| Crystal | Space group | Method | Remark | Result |
|---|---|---|---|---|
| LiTe2 | No. 164 | r²SCAN+rVV10 | - | unit cell volume 76.65 Å³; number of atoms in the cell 3 |
| Zr2TiS3H3I3 | No. 8 | HSE06+D3(BJ) | - | cell volume (24 atoms) 423.2 Å³ |
| Mg2Hf3Pd2 | No. 139 | r2SCAN | - | unit cell volume (Z = 2) 266.3 Å³ |
| L12 MnZn3 | - | r2SCAN | not the ground state | volume of the unit cell (Z = 1) 55.29 Å³ |
| SnHg2Be3Se6 | No. 5 | r2SCAN | - | unit-cell volume 643.3 Å³; number of formula units Z 2 |
| Pt5TiGe3 | No. 38 | PET-OMat-S (machine-learned potential) | - | volume of the unit cell 292.6 Å³; number of atoms in the cell 18; volume per atom 16.26 Å³ |
| Ti5C2N3 | No. 166 | PBEsol | - | cell volume (hexagonal axes, Z = 3) 286.2 Å³ |
| CsAg3S2 | No. 12 | r²SCAN+rVV10 | - | cell volume V 568.8 Å³; number of formula units Z 4 |
| Ga3AlAsSb2P | No. 6 | PBEsol | - | unit cell volume 198.2 Å³; number of formula units Z 1 |
| europium(II) sulfate | No. 11 | r2SCAN | - | volume of the conventional unit cell 155.4 Å³; number of formula units Z 2 |
| Sn2CGe | No. 160 | PBEsol | - | cell volume V (hexagonal axes, Z = 6) 523.4 Å³ |
| KBiO2 | No. 99 | SevenNet-l3i5 (machine-learned potential) | doubtful: it relaxed to a cell whose proportions differ from the given one's by over 8% | unit-cell volume 77.40 Å³; number of atoms in the cell 4 |